Calculations on Nb10C7 (space group C2/m, #12) with DFT-PBEsol yield a cell volume of 431.8 Å³ and a number of formula units Z of 2.
With HISS, we obtain for Ag3Cu (space group Pmmn, #59) a cell volume (Z = 2) of 131.6 Å³.
Calculations on Hf2Zr3Se10 (space group C2/m, #12) with PET-OMAD-S (machine-learned potential) yield a unit cell volume of 635.0 Å³ and a number of formula units Z of 2.
Calculations on Ti6TaSnO (space group Pmn21) with DFT (r2SCAN) yield a unit cell volume of 287.5 Å³, a number of atoms in the cell of 18 and a volume per atom of 15.97 Å³.
Calculations on zinc blende ZnO with DFT (r2SCAN) yield a conventional cell volume (Z = 4) of 94.05 Å³.
Calculations on ZnGa2 (space group Fm-3m, #225) with mBEEF yield a volume of the unit cell (Z = 4) of 215.2 Å³ and a volume per atom of 17.94 Å³.
Calculations on Ni3Ge2 (space group R-3m, #166) with DFT (r2SCAN) yield a unit cell volume (hexagonal axes) of 388.5 Å³ and a number of formula units Z of 6.
Calculations on WRu2Zn (space group P4/mmm, #123) with DFT-PBEsol yield a unit cell volume (4 atoms) of 55.67 Å³ and a volume per atom of 13.92 Å³.
With DFT-PBE, we obtain for V5O12 (space group C2, #5) a unit cell volume of 492.5 Å³, a number of formula units Z of 2 and a volume per atom of 14.49 Å³.
Calculations on LaScNb2O8 (space group C2, #5) with MACE-MPA-0 (machine-learned potential) yield a volume of the unit cell (Z = 2) of 308.3 Å³ and a volume per atom of 12.84 Å³.
Calculations on YRu2Zn3 (space group P6/mmm, #191) with HSE12s+SOC yield a cell volume V of 99.43 Å³ and a number of formula units Z of 1.
Calculations on MgCd3O4 (space group P-43m, #215) with DFT (r2SCAN) yield a cell volume of 120.7 Å³ and a number of formula units Z of 1.
With DFT-PBEsol, we obtain for BaPb2Zr3O9 (space group Amm2) a unit cell volume of 436.8 Å³, a number of formula units Z of 2 and a volume per atom of 14.56 Å³.
With PET-OMAD-S+D3(BJ) (machine-learned potential), we obtain for ZnHgI4 (space group P-4m2, #115) a conventional cell volume of 206.3 Å³, a number of formula units Z of 1 and a volume per atom of 34.38 Å³.
With r2SCAN+rVV10, we obtain for Nb3Ga (space group P42/n, #86) a unit cell volume (Z = 8) of 558.4 Å³.
Calculations on TaPtTe5 (space group Cmcm, #63) with r2SCAN+rVV10 yield a volume of the conventional unit cell (Z = 4) of 790.2 Å³ and a volume per atom of 28.22 Å³.
Calculations on Ba2SiTe4 (space group P21/m, #11) with DFT (r2SCAN) yield a volume of the unit cell (14 atoms) of 535.1 Å³.
With r2SCAN+D3(BJ), we obtain for V3S2Se3Te (space group Cm) a volume of the conventional unit cell (18 atoms) of 365.3 Å³ and a volume per atom of 20.30 Å³.
With HSE06+D3, we obtain for SiAsH (space group P3m1, #156) a volume of the conventional unit cell (Z = 1) of 54.24 Å³.
Calculations on Ba2MgH6 (space group Fm-3m, #225) with r2SCAN+D3(BJ) yield a unit cell volume (36 atoms) of 518.0 Å³.
Calculations on HoOs3B2 (space group P6/mmm, #191) with DFT (r2SCAN) yield a volume of the conventional unit cell (6 atoms) of 79.38 Å³.
Calculations on Ti2PtSiGe (space group Pmc21) with r2SCAN+SOC yield a unit-cell volume of 151.9 Å³ and a number of formula units Z of 2.
With PET-OMAD-S (machine-learned potential), we obtain for PtAlSn (space group F-43m, #216) a volume of the unit cell (Z = 4) of 232.9 Å³.
With hybrid DFT (HSE06), we obtain for Pt2Zn (space group Fd-3m, #227) a volume of the conventional unit cell of 401.5 Å³, a number of atoms in the cell of 24 and a volume per atom of 16.73 Å³.
With PET-OMAD-S+D3(BJ) (machine-learned potential), we obtain for WMo2S6 (space group Cm) a volume of the conventional unit cell of 292.6 Å³ and a number of formula units Z of 2.
With SevenNet-l3i5 (machine-learned potential), we obtain for RbZn2BO3Br2 (space group R32, #155) a unit cell volume (hexagonal axes) of 664.4 Å³ and a number of atoms in the cell of 27.
With r2SCAN+rVV10, we obtain for BaSi4O9 (space group C2) a cell volume (Z = 2) of 315.6 Å³.
Calculations on TiAg2Al5 (space group P4/mmm, #123) with DFT (r2SCAN) yield a unit cell volume of 127.0 Å³ and a number of formula units Z of 1.
Calculations on InTeI (space group P21/c, #14) with optB86b-vdW yield a volume of the unit cell of 463.9 Å³ and a number of formula units Z of 4.
With DFT-PBEsol, we obtain for Li2Ta2SeO3 (space group P3m1, #156) a volume of the unit cell (Z = 1) of 91.62 Å³.
Calculations on Ag4Co (space group I4/m, #87) with SevenNet-l3i5 (machine-learned potential) yield a cell volume V of 169.7 Å³, a number of formula units Z of 2 and a volume per atom of 16.97 Å³.
Calculations on HfAu (space group P4/nmm, #129) with MACE-MPA-0 (a learned potential that was trained on PBE), at its own relaxed structure and not DFT's yield a unit cell volume (4 atoms) of 76.84 Å³ and a volume per atom of 19.21 Å³.